Calculated properties

We ran DFT (r2SCAN) on Y4CO2N [I4/mmm] and found that its DOS at the Fermi level is 0.17 per eV per atom.
When AuCs4I7 [C2/m] is calculated with r²SCAN+rVV10, the DOS at the Fermi level is 0.15 per eV per atom.
When IrRhVMg [P4mm] is calculated with DFT (r2SCAN), the DOS at the Fermi level is 0.60 per eV per atom.
We ran DFT (r2SCAN) on Sn3Ir2Ca2 [C2/m] and found that its DOS at the Fermi level is 0.36 per eV per atom.
When LaZnSi [I-4m2] is calculated with DFT (r2SCAN), the DOS at the Fermi level is 0.45 per eV per atom.
We ran r²SCAN+U+rVV10 on Mn2Na3Cl8 [C2/m] and found that its DOS at the Fermi level is 0.53 per eV per atom.
We ran DFT (r2SCAN) on GdRuB2 [Pnma] and found that its DOS at the Fermi level is 0.57 per eV per atom.
When Ca2BiS [R-3m] is calculated with r²SCAN+rVV10, the DOS at the Fermi level is 0.34 per eV per atom.
When SnInPtCa [C2/m] is calculated with DFT (r2SCAN), the DOS at the Fermi level is 0.29 per eV per atom.
We ran DFT (r2SCAN) on TaMo3Fe8 [P3m1] and found that its DOS at the Fermi level is 0.58 per eV per atom.
When Ba2Ir3O10 [C2/m] is calculated with DFT (r2SCAN), the DOS at the Fermi level is 0.17 per eV per atom.
We ran r²SCAN+rVV10 on SnLa4Se2S [Imma] and found that its DOS at the Fermi level is 0.40 per eV per atom.